First-principles data

F8Li4U (space group Pnma) by r²SCAN+U → mean Bader charge (Li) 0.92 e, mean Bader charge (U) 2.90 e, mean Bader charge (F) -0.82 e
Sr2MnPaS6 (space group P21/c) by r²SCAN → states at Fermi level with spin-orbit coupling 0.08 per eV per atom
Ag2FePd5 (space group I4/mmm) by r²SCAN → net moment 0.0 μB/atom
Ir12Si7Zr2 (space group P-3) by r²SCAN → interband ε2 (0.5 eV) 31, interband ε2 (0.75 eV) 36, interband ε2 (1 eV) 33, interband ε2 (1.25 eV) 29, interband ε2 (1.5 eV) 28, interband ε2 (2 eV) 25
Bi2OS2 (space group P4/nmm) by r²SCAN+rVV10 → lattice thermal conductivity in its best direction at 300 K by the Boltzmann equation in r2SCAN 3.89 W/(m K)
NaNiO2 (space group P21/c), (010) facet, 13.5 Å slab by HSE → computed band gap 2.1 eV
Ti2IrPd5 (space group Pbam) by r²SCAN → energy of formation -0.6 eV/atom
Li2AgPaSe4 (space group P2/m) by r²SCAN → energy above hull 35 meV/atom, cohesive energy 4.04 eV/atom, density 6.20 g/cm³, formation energy with spin-orbit coupling -1.237 eV/atom
BaIn4 (space group I4/mmm) by r²SCAN → superconducting temperature at other mu star (0.10) 0.00 K, superconducting temperature at other mu star (0.16) 0.00 K
Ga4Ta11 (space group P2/m) by r²SCAN → energy of formation -0.2 eV/atom
Al3VO7 (space group R3m) by G0W0+BSE → binding energy of the lowest direct exciton 1.987 eV, energy of the lowest bright exciton 4.740 eV, refractive index at 589 nm with excitons 1.836
monoclinic Co2NiSe4 (space group C2/m), neutral V_Se defect, 4i, frac. coords. 0.13 0 0.46, μ_Se at the Se-rich limit by r²SCAN → unrelaxed formation energy 1.99 eV, change of net moment 0.7 μB